DFT results

| Crystal | Space group | System | Theory | Cubic forces at classical thermal displacements percent of harmonic | Four phonon percent of heat carrying phonons scattering | Tunnelling percent of conductivity |
|---|---|---|---|---|---|---|
| Bi2MgPdO6 | P21/c | at 600 K | DFT-r2SCAN | 21 | 10 | 32 |
| aluminium selenide | Imm2 | temp. 300 K | r²SCAN+rVV10 | 17 | 13 | 1 |
| Ca2ScAlS5 | Cmc21 | at 600 K | DFT-r2SCAN | 26 | 22 | 33 |
| Nb4N5 | I4/m | at 300 K | DFT-r2SCAN | 14 | 8 | 1 |